Simulation summary

Within DFT-r2SCAN, SrCd2F6 in P-31m is found to have a volume of the conventional unit cell of 149.4 Å³ and a number of atoms in the cell of 9.
Within DFT-PBE, hexagonal Ga2Y in P6/mmm, no. 191 is found to have a volume of the conventional unit cell of 63.76 Å³ and a number of formula units Z of 1.
Within DFT-r2SCAN, Sc3Zr3C2S4 in P-6m2 is found to have a volume of the conventional unit cell of 194.8 Å³ and a number of atoms in the cell of 12.
Within DFT-HSE06, cubic AuRh7 in Fm-3m, no. 225 is found to have a volume of the conventional unit cell of 447.4 Å³, a number of formula units Z of 4 and a volume per atom of 13.98 Å³.
orthorhombic CuFeSb2Te2 in Pmc2_1, no. 26 was studied in DFT-r2SCAN (remark: not the ground state), where its volume of the conventional unit cell (Z = 2) equals 348.3 Å³.
tetragonal AlGaGe2Ta8 in P422, no. 89 was studied in DFT-r2SCAN, where its volume of the conventional unit cell equals 201.4 Å³ and its number of formula units Z equals 1.
hexagonal CGe2Pb in P-6m2, no. 187 was studied in AM05, where its volume of the conventional unit cell equals 166.0 Å³ and its number of formula units Z equals 2.
cubic Cs2F6RbW in Fm-3m, no. 225 was studied in DFT-PBEsol, where its volume of the conventional unit cell equals 813.0 Å³, its number of atoms in the cell equals 40 and its volume per atom equals 20.32 Å³.